Computed values

r²SCAN predicts that Ti2NiAl intermetallic (P4/mmm, No. 123) has a modulus of the nickel nuclear quadrupole coupling e²Qq/h of 15.6 MHz, a Ni NQR frequency ν_NQR (highest line) of 7.82 MHz, a principal EFG component V_zz at the Al site of -2.24 ×10²¹ V/m², an EFG asymmetry parameter η at the Al site of 0.00, a modulus of the aluminum nuclear quadrupole coupling e²Qq/h of 7.95 MHz and an Al NQR frequency ν_NQR (highest line) of 2.39 MHz.